| Compound | Space group | Theory | Result |
|---|---|---|---|
| Co3La6Ca | P21/m | r2SCAN | conventional cell volume (20 atoms) 626.0 Å³ |
| SrAlGaPo4 | I222 | PET-MAD-S 1.6+D3(BJ) (machine-learned potential) | volume of the conventional unit cell 488.5 Å³; number of atoms in the cell 14; volume per atom 34.90 Å³ |
| CsB3S5 | P1 | HSE06 | unit cell volume 217.4 Å³; number of atoms in the cell 9 |
| La3SbTe3 | R3c | r2SCAN+rVV10 | unit cell volume (hexagonal axes, Z = 6) 1359 Å³ |
| ordered Si0.75Ge0.25O2 | Immm | r2SCAN | cell volume V 196.2 Å³; number of atoms in the cell 24 |
| BaAl2ZrO6 | R32 | PBE | cell volume (hexagonal axes, Z = 3) 333.7 Å³ |
| AlGaSe2 | Cm | r2SCAN+D3(BJ) | volume of the conventional unit cell 594.9 Å³; number of formula units Z 6 |
| ordered K0.25Na0.75H | Pm-3m | PBE | cell volume (8 atoms) 132.2 Å³ |